Q: What does DFT-PBE give for Zn3Ni2Ge (Fd-3m)?
A: The unit cell volume (96 atoms) is 1293 Å³.

Task: estimate the DFT-r2SCAN result for MnFeB2 (Amm2).
Answer: unit cell volume (8 atoms) 66.41 Å³

Q: What does r²SCAN+rVV10 give for AlSi3C3N (R3m)?
A: The unit cell volume (hexagonal axes, Z = 3) is 248.2 Å³.

Q: What does r²SCAN+D3(BJ)-ATM give for Al7N2P4As (R3m)?
A: The unit cell volume (hexagonal axes, Z = 3) is 738.0 Å³ and the volume per atom is 17.57 Å³.

Task: estimate the DFT-r2SCAN result for SnGa5La (P4/nmm).
Answer: unit cell volume (14 atoms) 307.6 Å³

Task: estimate the PET-OMat-S (machine-learned potential) result for wurtzite ZnTe (P63mc).
Answer: unit cell volume 118.3 Å³ and number of atoms in the cell 4

Task: estimate the PET-MAD-S 1.6 (machine-learned potential) result for WC-type tantalum(III) nitride.
Answer: unit cell volume (Z = 1) 21.47 Å³

Task: estimate the PET-OMAD-S (machine-learned potential) result for CsBSe3 (P21/c).
Answer: unit cell volume 564.1 Å³ and number of atoms in the cell 20

Q: What does r²SCAN+D3(BJ) give for CuAu-ordered Ga2PAs?
A: The unit cell volume is 84.63 Å³ and the number of formula units Z is 1.

Q: What does DFT-HSE06 give for InRu2Ta (P4/mmm)?
A: The unit cell volume is 63.85 Å³ and the number of formula units Z is 1.

Task: estimate the PET-OMat-S (machine-learned potential) result for RuPbO3 (Imma).
Answer: unit cell volume 252.1 Å³, number of formula units Z 4 and volume per atom 12.60 Å³

Q: What does BLYP give for monocalcium gallate (Pna21)?
A: The unit cell volume (Z = 8) is 784.0 Å³.

Task: estimate the DFT-r2SCAN result for VNbO5 (P42/m).
Answer: unit cell volume (28 atoms) 348.6 Å³ and volume per atom 12.45 Å³

Task: estimate the DFT-r2SCAN result for Cd2Zn3InGa4As5S5 (Pmm2).
Answer: unit cell volume 911.2 Å³ and number of formula units Z 2

Q: What does DFT-PBE give for V5Li2F12 (P312)?
A: The unit cell volume (Z = 1) is 226.1 Å³ and the volume per atom is 11.90 Å³.

Q: What does DFT-PBEsol give for CdV4O10 (Amm2)?
A: The unit cell volume is 441.6 Å³ and the number of atoms in the cell is 30.

Q: What does MACE-MPA-0 (machine-learned potential) give for In4ZnP4Se (R3m)?
A: The unit cell volume (hexagonal axes, Z = 3) is 785.3 Å³.

Q: What does r²SCAN+rVV10 give for NbAgCs2Se4 (Fddd)?
A: The unit cell volume (64 atoms) is 2205 Å³ and the volume per atom is 34.45 Å³.

Task: estimate the DFT-HSE06 result for double perovskite CoCa2TeO6.
Answer: unit cell volume (Z = 2) 235.4 Å³

Task: estimate the DFT-r2SCAN result for Ba6GeO8 (Fm-3m).
Answer: unit cell volume 1210 Å³, number of formula units Z 4 and volume per atom 20.17 Å³

Task: estimate the PET-OMAD-S (machine-learned potential) result for Li8TeS3 (Pm-3m).
Answer: unit cell volume 201.1 Å³, number of formula units Z 1 and volume per atom 16.76 Å³

Q: What does DFT-r2SCAN give for NiAs-type platinum monobismuthide?
A: The unit cell volume (Z = 2) is 92.95 Å³ and the volume per atom is 23.24 Å³.

Task: estimate the DFT-PBE result for HfSnO4 (I41md).
Answer: unit cell volume (24 atoms) 305.5 Å³

Q: What does DFT-r2SCAN give for Sc2TiO5 (Cmcm)?
A: The unit cell volume is 399.0 Å³, the number of formula units Z is 4 and the volume per atom is 12.47 Å³.